Simulation summary

Crystal  Case  Method  Remark  Standard deviation over sites of the vertical level above valence band (charge -1 to -2) [eV]
amorphous silicon-oxygen (33.3 at.% Si and 66.7 at.% O)  Au substituting for Si (AuSi)  hybrid DFT (HSE06)  this method missed its lab check; a learned potential made the glass; HSE06 spreads holes too much in silica; often inside a band  0.66